Calculated properties

According to r²SCAN, Sr3Be2O5 (P2_1/c, No. 14) has a vibrational free energy at 50 K of 71 meV atom⁻¹, a vibrational free energy at 100 K of 69 meV atom⁻¹, a vibrational free energy at 200 K of 58 meV atom⁻¹, a vibrational free energy at 298 K of 40 meV atom⁻¹, a vibrational free energy at 600 K of -52 meV atom⁻¹ and a vibrational free energy at 1000 K of -227 meV atom⁻¹.

At the r2SCAN+U and HSE06 level, Sr3FeSbO7 (I4mm, No. 107) shows a C11 of 259 GPa, a C12 of 70.2 GPa, a C13 of 75.1 GPa, a C33 of 151 GPa, a C44 of 62.1 GPa and a C66 of 83.3 GPa.

According to r²SCAN, NbNiRuZn (I-4m2, No. 119) has a n(Nb 4d) per atom summed over filled states of 4.4, an occupied Nb 4d band centre relative to EF of -2.94 eV, a n(Ni 3d) per atom summed over filled states of 8.8, an occupied Ni 3d band centre relative to EF of -2.21 eV, a n(Ru 4d) per atom summed over filled states of 7.5 and an occupied Ru 4d band centre relative to EF of -2.54 eV.

According to r²SCAN, Cl in Au at 400 K has a Gibbs free energy of grain boundary segregation of -0.531 eV, a grain boundary segregation energy for the lowest-energy site of -0.638 eV and a solute misfit volume of 5.056 Å³.

According to r²SCAN, Pr(SH)2Br (P21/m) (remark: 4f moments left out) has a magnetization M of 0.00 μ_B/atom.

At the r²SCAN level, ordered Al0.25Ga0.75O (C2, No. 5) shows an E_form of -1.97 eV atom⁻¹.

At the r2SCAN-L level, alpha-CV2 (at 10 GPa) shows an electronic density of states near the Fermi level (within about 0.4 eV) of 0.610 states/eV per atom.

According to r²SCAN, Nb3Be2 (P4/mbm, No. 127) has a mean Bader basin volume V_Bader of Nb of 17.2 Å³ and a mean Bader basin volume V_Bader of Be of 8.4 Å³.

According to r2SCAN+rVV10 shifted to the HSE06 gap, N2O3 (dinitrogen trioxide) (P2_12_12_1, No. 19) has a refractive index along the a axis at 589 nm of 2.14, a refractive index nb at 589 nm of 1.96 and a n (E ∥ c, λ = 589 nm) of 1.86.

According to r2SCAN+rVV10, monolayer GaTe on NbSe2 has a work of adhesion W_adh for rigid separation of 0.265 J m-2, an out-of-plane spacing between the 2D layer and the electrode of 3.514 Å, a work function Φ of the contact of 5.796 eV and a change in vacuum level upon adsorption of the 2D material of -0.658 eV.

According to r2SCAN+rVV10, the bcc Na (100)/tetragonal NbPd3 (001) interface, lattice match 3 has a work of separation (WoS) of 1.56 J m-2, a minimum distance across the interface d_min of 2.81 Å and a work function of Na minus that of NbPd3 of -1.70 eV.

According to r2SCAN + SOC, hole-type charge carriers in Ca4Bi2Te (I-42d, No. 122) (remark: The undoped crystal's own electrons and holes change the coefficient by 10 μV/K or more up to 10¹⁸ per cm³ at 900 K, and the second set's often at heavier doping and lower temperature too. Those values hang on the gap, and on giving electrons and holes the same relaxation time. r2SCAN usually makes a gap too narrow. HSE06 gives these bands a gap of 1.19 eV) has a S (600 K, doping 1e+18 cm⁻³) of 455 μV K⁻¹, a S (600 K, doping 1e+19 cm⁻³) of 268 μV K⁻¹ and a S (600 K, doping 1e+20 cm⁻³) of 123 μV K⁻¹.

At the r2SCAN+rVV10 level, C12H2AgCl2N4 (P2/c, No. 13) shows a N(EF) of 0.092 per eV per atom.

According to HSE12s, Mn2HgSeTe2 (Cm, No. 8) (remark: not the ground state) has an atomic volume of 31.6 Å³ per atom.

At the r²SCAN level, TaW (Cmme, No. 67) shows an optical dielectric constant (real part, 633 nm) of -2.3 and an imaginary part of the relative permittivity at 633 nm of 22.

According to r2SCAN+rVV10, HgCd3Se4 (P-43m) has a C11 of 63.8 GPa, a C12 of 48.7 GPa and a C44 of 21.0 GPa.

At the r²SCAN level, CaCuZn2 (Cmcm) shows a shortest Cu–Zn distance of 2.49 Å and a shortest Ca–Cu distance of 2.85 Å.

According to r²SCAN, Al3S2 (R-3m, No. 166) has a bulk modulus B0 of 73 GPa.

At the r²SCAN level, Sr2MgPd4As3 (P-4m2, No. 115) shows an interband imaginary permittivity ε″ at 3 eV of 6.3 and an interband imaginary permittivity ε″ at 5 eV of 5.3.

According to r²SCAN, CaPt2Zn5 (Immm, No. 71) has a principal EFG component Vzz at the Ca site of 4.07 ×10²¹ V/m², a calcium electric field gradient (EFG) asymmetry parameter of 0.07, a Ca quadrupolar coupling constant CQ (absolute value) of 4.01 MHz and a position of the highest-frequency peak in the calcium NQR spectrum of 0.859 MHz.

According to HSE06 + SOC, Mg3Si9B36C (R3m, No. 160) has an intrinsic electrical conductivity in the a direction divided by the relaxation time at 900 K of 0.00044 ×10¹⁸ per Ω m s and an intrinsic c-axis conductivity per unit relaxation time (σc/τ) at T = 900 K of 0.00064 ×10¹⁸ per Ω m s.

At the SOGGA level, In4GaP3Sb2 (R3m, No. 160) (+0.8% isotropic strain within the (11-20) plane) shows an E_strain of 1.076 meV atom⁻¹ and an average in-plane stress (tensile positive) of 0.836 GPa.

At the PBEsol level, Sr5Se3STe (Cm, No. 8) shows an average ε∞ of 5.479 and a directionally averaged long-wavelength refractive index of 2.341.

According to r²SCAN, Co2VSe4 (C2/m) has a magnetic moment on the cobalt atom of 0.75 μB and a magnetic moment on the vanadium atom of 1.89 μB.